| compound | symmetry | case | expt. | functional | remark | result |
|---|---|---|---|---|---|---|
| triclinic C₁₄H₁₄Cl₂HgN₂O | P-1, No. 2 | at 3 GPa | - | PBEsol+D3(BJ) | - | hole mass (harmonic mean over directions) 3.954 m_e |
| orthorhombic Ca-Pd-Au compound CaPd₄Au₃ | Pmma, No. 51 | - | - | r2SCAN | −0.42 eV and −0.96 eV on other faces | adsorption energy of OH by r2SCAN -0.73 eV |
| orthorhombic La-Rh-Al compound La₈RhAl₂ | Immm, No. 71 | - | - | r2SCAN | - | states at the Fermi level per eV per atom of its element (La 5d) 0.99; states at the Fermi level per eV per atom of its element (La 4f) 0.13; states at the Fermi level per eV per atom of its element (Rh 4d) 0.35; states at the Fermi level per eV per atom of its element (Al 3p) 0.21 |
| CaCu2SnS4 | I-42m | - | - | r2SCAN | - | strongest Raman line 328 cm-1; strongest Raman line percent of area 50; strongest Raman line efficiency 16000 ×10⁻⁹ per cm per sr; total Raman efficiency 32000 ×10⁻⁹ per cm per sr; mean electronic permittivity 7.09 |
| trigonal lutetium scandium nitride LuScN₂ | P3m1, No. 156 | - | - | PBEsol | - | lowest optical phonon at the zone centre (negative if imaginary) 67.20 cm⁻¹ |
| MnCoB | Pmma | - | - | r²SCAN with spin–orbit coupling | - | spin magnetisation 1.65 T |
| rhombohedral lead cadmium telluride Pb₄CdTe₅ | R-3m, No. 166 | - | - | GFN1-xTB (tight binding) | - | lowest optical phonon at the zone centre (negative if imaginary) 44.90 cm⁻¹ |
| triclinic vanadium oxide V₃O₅ | P-1, No. 2 | - | V3O5 (low-temperature phase, P2/c): density = 4.72 g/cm³ (298 K, calculated from X-ray cell) | r²SCAN+U | - | energy above hull 0.0 meV/atom; density 4.69 g/cm³ |